Simulation summary

amorphous Ga0.07Se0.93
functional: r2SCAN+rVV10
remark: a learned potential made the glass
vibrational specific heat (harmonic, T = 500 K): 0.313 J/(g K)
vibrational specific heat (harmonic, T = 600 K): 0.315 J/(g K)